{"formula": "Ir-Ni compound Ir3Ni", "sg": "#47", "case": "(1 1 0) surface plane, 4.4 Å film", "xc": "PBEsol+DMFT", "electronic heat capacity coefficient γ [mJ/(mol K²)]": 14.488}